Simulation summary

intermetallic Pd3Cu5 [Cmmm, No. 65] by GGA-PBEsol → cell volume 202.2 Å³, number of atoms in the cell 16
intermetallic Hg2In4Bi3 [R-3m, No. 166] by r²SCAN → cell volume (hexagonal axes, Z = 3) 768.7 Å³, volume per atom 28.47 Å³
lautite (CuAsS) by PET-OMat-S (machine-learned potential) → cell volume (12 atoms) 236.6 Å³
Br1 Cl1 H4 Hg2 N2 [Pmm2, No. 25] by MACE-MPA-0+D3(BJ) (machine-learned potential) → cell volume (Z = 1) 163.3 Å³